Simulation summary

* Zn2In3 (P63/mmc, #194): r²SCAN reflectance at 450 nm 84 %, reflectance at 550 nm 84 %, reflectance at 633 nm 84 %, reflectance at 650 nm 84 %
* Mg6PtAu2 (P-62m, #189): r²SCAN reflectance at 450 nm 73 %, reflectance at 550 nm 76 %, reflectance at 633 nm 76 %, reflectance at 650 nm 76 %
* Sc4In2O (I4/mmm, #139): r²SCAN reflectance at 450 nm 44 %, reflectance at 550 nm 43 %, reflectance at 633 nm 52 %, reflectance at 650 nm 52 %
* Mg6Ag10In (P-31m, #162): r²SCAN reflectance at 450 nm 79 %, reflectance at 550 nm 72 %, reflectance at 633 nm 74 %, reflectance at 650 nm 75 %
* Y3MgC (Pm-3m, #221): r²SCAN reflectance at 450 nm 49 %, reflectance at 550 nm 46 %, reflectance at 633 nm 42 %, reflectance at 650 nm 41 %
* Zr2PdZn2 (P4/mbm, #127): r²SCAN reflectance at 450 nm 46 %, reflectance at 550 nm 52 %, reflectance at 633 nm 56 %, reflectance at 650 nm 55 %
* CrCl2F4 (C2/m, #12): r2SCAN+rVV10 reflectance at 450 nm 15 %, reflectance at 550 nm 12 %, reflectance at 633 nm 33 %, reflectance at 650 nm 34 %
* Ti4ZnInO2 (P-6m2, #187): r²SCAN reflectance at 450 nm 52 %, reflectance at 550 nm 58 %, reflectance at 633 nm 57 %, reflectance at 650 nm 57 %
* Sr6RhPt2 (P-31m, #162): r²SCAN reflectance at 450 nm 34 %, reflectance at 550 nm 43 %, reflectance at 633 nm 48 %, reflectance at 650 nm 49 %
* EuGe2-type CaSi2: r²SCAN reflectance at 450 nm 39 %, reflectance at 550 nm 46 %, reflectance at 633 nm 44 %, reflectance at 650 nm 44 %
* TiNi15Sn4 (P4/mmm, #123): r²SCAN reflectance at 450 nm 53 %, reflectance at 550 nm 62 %, reflectance at 633 nm 67 %, reflectance at 650 nm 68 %
* Sb4As2Se3 (C2/m): r2SCAN+rVV10 reflectance at 450 nm 62 %, reflectance at 550 nm 61 %, reflectance at 633 nm 59 %, reflectance at 650 nm 59 %
* YMgRh4Sb2 (R-3m): r²SCAN reflectance at 450 nm 45 %, reflectance at 550 nm 50 %, reflectance at 633 nm 51 %, reflectance at 650 nm 51 %
* Ti2MnCu (P4/mmm, #123): r²SCAN reflectance at 450 nm 46 %, reflectance at 550 nm 47 %, reflectance at 633 nm 53 %, reflectance at 650 nm 55 %
* Zr3Ir2Sn3 (P-62m, #189): r²SCAN reflectance at 450 nm 52 %, reflectance at 550 nm 53 %, reflectance at 633 nm 53 %, reflectance at 650 nm 55 %
* Ni2RhZnN (P4/mmm, #123): r²SCAN reflectance at 450 nm 31 %, reflectance at 550 nm 46 %, reflectance at 633 nm 48 %, reflectance at 650 nm 49 %
* Mg2Ni2In (C2/c, #15): r²SCAN reflectance at 450 nm 55 %, reflectance at 550 nm 57 %, reflectance at 633 nm 61 %, reflectance at 650 nm 61 %
* ZrNi2P2 (I4/mmm, #139): r²SCAN reflectance at 450 nm 48 %, reflectance at 550 nm 51 %, reflectance at 633 nm 53 %, reflectance at 650 nm 54 %
* Nb4RhPt3 (C2/m, #12): r²SCAN reflectance at 450 nm 59 %, reflectance at 550 nm 63 %, reflectance at 633 nm 64 %, reflectance at 650 nm 64 %
* LaW4O12 (Im-3m, #229): r2SCAN+U reflectance at 450 nm 3 %, reflectance at 550 nm 18 %, reflectance at 633 nm 80 %, reflectance at 650 nm 83 %
* La2Ga4Al3 (Cmce, #64): r²SCAN reflectance at 450 nm 64 %, reflectance at 550 nm 66 %, reflectance at 633 nm 64 %, reflectance at 650 nm 65 %
* Zr3Ru2Au (P4/mmm, #123): r²SCAN reflectance at 450 nm 46 %, reflectance at 550 nm 51 %, reflectance at 633 nm 54 %, reflectance at 650 nm 55 %
* La7GeBi2N2 (I4/mmm, #139): r2SCAN+rVV10 reflectance at 450 nm 36 %, reflectance at 550 nm 38 %, reflectance at 633 nm 35 %, reflectance at 650 nm 34 %
* LiSrSnN (I4mm, #107): r²SCAN reflectance at 450 nm 37 %, reflectance at 550 nm 26 %, reflectance at 633 nm 43 %, reflectance at 650 nm 46 %
* YPtBi (F-43m): r2SCAN+rVV10 reflectance at 450 nm 53 %, reflectance at 550 nm 49 %, reflectance at 633 nm 49 %, reflectance at 650 nm 49 %
* Ti3MoIr2 (Cmmm, #65): r²SCAN reflectance at 450 nm 57 %, reflectance at 550 nm 64 %, reflectance at 633 nm 63 %, reflectance at 650 nm 63 %
* TmMgIn (P-62m, #189): r²SCAN reflectance at 450 nm 58 %, reflectance at 550 nm 61 %, reflectance at 633 nm 63 %, reflectance at 650 nm 63 %
* La2Rh4ZnP3 (P-4m2, #115): r²SCAN reflectance at 450 nm 44 %, reflectance at 550 nm 46 %, reflectance at 633 nm 50 %, reflectance at 650 nm 50 %
* Fe4Al2C (I41/amd): r²SCAN reflectance at 450 nm 45 %, reflectance at 550 nm 47 %, reflectance at 633 nm 48 %, reflectance at 650 nm 48 %
* Ag3Zn4Al4 (P-1, #2): r²SCAN reflectance at 450 nm 73 %, reflectance at 550 nm 79 %, reflectance at 633 nm 83 %, reflectance at 650 nm 83 %
* La3MgPt2AuIn2 (Amm2, #38): r²SCAN reflectance at 450 nm 47 %, reflectance at 550 nm 55 %, reflectance at 633 nm 55 %, reflectance at 650 nm 58 %
* CaMgPt2Al2 (P-3m1): r²SCAN reflectance at 450 nm 34 %, reflectance at 550 nm 67 %, reflectance at 633 nm 61 %, reflectance at 650 nm 61 %